With r2SCAN, we obtain for intermetallic TaNb11 (Immm, No. 71) (+0.5% equibiaxial strain in (010)) a d_max from Nb to its first coordination shell of 2.885 Å and an ε_zz (z normal to the (010) plane) of -0.763 %.